{"compound": "C8H7N3O", "space_group": "P2_1/c, No. 14", "method": "r²SCAN+rVV10", "effective hole mass 16° away from the [101] direction [m₀]": 2.7, "m_h* along b [m₀]": 5.4}
{"compound": "Hf3Zr4N7", "space_group": "R3, No. 146", "system": "O-on-N substitution (site 2 of 3), 1-in-14 replacement", "method": "DFT-PBEsol", "remark": "doubtful", "substitution energy E_sub [eV]": -1.28}
{"compound": "crystalline TaZrN2–a-Al2O3 interface", "method": "r²SCAN with HSE06 band edges", "remark": "a learned potential made the glass; doubtful", "p-SBH [eV]": 3.62}
{"compound": "CdRh2S4", "space_group": "Fd-3m, No. 227", "method": "DFT-r2SCAN", "shear modulus G [GPa]": 38, "Young modulus [GPa]": 103}
{"compound": "BaSr4Te5", "space_group": "I4/mmm, No. 139", "system": "electrons as charge carriers", "method": "r²SCAN with spin–orbit coupling", "maximum S²σ/τ at 300 K [×10¹⁰ W/(m K² s)]": 7.3, "maximum S²σ/τ at 600 K [×10¹⁰ W/(m K² s)]": 20, "maximum S²σ/τ at 900 K [×10¹⁰ W/(m K² s)]": 36}
{"compound": "Ag2GaS3", "space_group": "Cc, No. 9", "method": "DFT-r2SCAN", "average partial charge on silver by Bader partitioning [e]": 0.49, "average partial charge on gallium by Bader partitioning [e]": 1.31, "average partial charge on sulfur by Bader partitioning [e]": -0.76}
{"compound": "YRuSn2", "space_group": "Cmcm", "method": "DFT-r2SCAN", "Y 4d orbital occupancy per atom": 2.1, "E_F-referenced center of mass of the occupied Y 4d partial DOS [eV]": -2.46, "Ru 4d orbital occupancy per atom": 7.6, "E_F-referenced center of mass of the occupied Ru 4d partial DOS [eV]": -1.95, "Sn 5s orbital occupancy per atom": 1.3, "E_F-referenced center of mass of the occupied Sn 5s partial DOS [eV]": -7.93}
{"compound": "NiAu2GeO4", "space_group": "P2/m", "system": "at 300 K", "method": "r²SCAN+U", "lattice thermal conductivity κ_L in the a direction [W m-1 K-1]": 15, "b-axis lattice thermal conductivity [W m-1 K-1]": 19, "κ_ph ∥ c [W m-1 K-1]": 24}
{"compound": "RbSbS2", "space_group": "P-1", "system": "holes", "method": "HSE06 with spin–orbit coupling", "thermopower at 900 K for a doping level of 1e+18 cm⁻³ [μV K⁻¹]": 807, "thermopower at 900 K for a doping level of 1e+19 cm⁻³ [μV K⁻¹]": 609, "thermopower at 900 K for a doping level of 1e+20 cm⁻³ [μV K⁻¹]": 411, "thermopower at 900 K for a doping level of 1e+21 cm⁻³ [μV K⁻¹]": 216}
{"compound": "YRuSi", "space_group": "Pnma, No. 62", "system": "neutral Ru-site vacancy, Ru-rich regime", "method": "DFT-r2SCAN", "energy of formation with atoms fixed at their unrelaxed positions [eV]": 1.99, "change in total magnetic moment [Bohr magnetons]": 0.0}
{"compound": "Pd3Cu", "space_group": "Pmmm, No. 47", "method": "PET-OMAD-S (machine-learned potential)", "lowest zone-center optical phonon frequency (negative if imaginary) [cm⁻¹]": 92.83}
{"compound": "In5B2Sb7", "space_group": "I-4m2", "method": "SG4", "remark": "doubtful: it includes the strain energy of another functional's geometry", "E_f [eV per atom]": 0.31}
{"compound": "Ra2CaPaO6", "space_group": "C2/m, No. 12", "method": "DFT-HSE06", "theoretical band gap in one spin channel [eV]": 5.60}
{"compound": "InAl2P3", "space_group": "Cc, No. 9", "method": "PET-OMAD-S (machine-learned potential)", "average volume per atom [Å³/atom]": 21.9}
{"compound": "amorphous Hf0.65Si0.3Zr0.05O2", "method": "r²SCAN with HSE06's shift", "remark": "a learned potential made the glass", "theoretical Tauc gap [eV]": 5.606, "optical constant n at 633 nm": 1.928}
{"compound": "Nowotny–Juza LiMgAs", "method": "DFT-r2SCAN", "theoretical E_g [eV]": 1.76}